Simulation summary

r2SCAN with independent particles and HSE06's gap, at 589 nm gives Ba2 O5 Se1 [C2/m, #12] (gap: HSE06, wavelength: 589, thickness: 500) a n at 589 nm (for ħω < direct E<sub>g</sub>) of 1.771 and a refractive-index anisotropy Δn at 589 nm (when below the direct energy gap) of 0.039.